Calculated properties

[MACE-MPA-0+D3(BJ) (machine-learned potential)] BiInSb2Se6 (Cm): cell volume = 528.1 Å³, number of formula units Z = 2
[LAK] rock-salt ScN (Fm-3m): cell volume (8 atoms) = 92.96 Å³
[PBEsol] ordered CGe0.5Si4.5 (P3m1): cell volume (12 atoms) = 202.1 Å³, volume per atom = 16.84 Å³
[PBEsol] K2H2Te (C2/c): cell volume (Z = 4) = 522.3 Å³